First-principles data

Ni3In2Ge [P6/mmm, No. 191]
functional: DFT (r2SCAN)
cell volume per atom: 16.0 Å³ per atom

La2PtZn7 [P-4m2, No. 115]
functional: DFT (r2SCAN)
electronic density of states at the Fermi level N(EF): 0.61 per eV per atom

K4MgZnSn2 [C2/m, No. 12]
functional: hybrid DFT (HSE06)
theoretical min. direct gap: 0.88 eV
theoretical band gap with SOC: 0.54 eV
theoretical minimum direct band gap with spin-orbit coupling: 0.89 eV

6R-TaS2 [R3m]
functional: r2SCAN+rVV10
elastic stiffness C11: 201 GPa
elastic stiffness C12: 53.6 GPa
elastic stiffness C13: 8.5 GPa
elastic stiffness C33: 48.9 GPa
elastic stiffness C44: 15.6 GPa
elastic stiffness C14: 4.4 GPa

La4Zr3O12 [P1], Cl on O's site, site 1a at 0.66 0.49 0.18, in the growth that favours it most
functional: r2SCAN with HSE06 band edges
charge-state +1 formation energy (EF at the VB maximum): -2.30 eV
charge-state 0 formation energy (EF at the VB maximum): 1.97 eV
charge-state -1 formation energy (EF at the VB maximum): 6.70 eV

LiSr2CuAs2 [P-6m2]
functional: r2SCAN shifted to the HSE06 gap
theoretical absorption onset relative to the band gap: 0.06 eV
threshold energy for direct absorption of 10 per micrometer: 2.63 eV
coefficient of direct absorption for 589 nm light: 6.3 per μm
ideal solar cell efficiency for a 0.5 μm thick absorber with direct absorption only: 30.6 %

MgCl2·H2O [Pnma, No. 62]
functional: hybrid DFT (HSE06)
ε∞: 2.55
index of refraction: 1.60
n_max − n_min: 0.029
sub-bandgap reflectance: 0.053
αe: 7.27 Å³ per formula unit

amorphous Co81Sc12B7
functional: DFT (r2SCAN)
remark: a learned potential made the glass; this method failed its lab check
lattice component of the thermal conductivity at 300 K: 0.92 W/m-K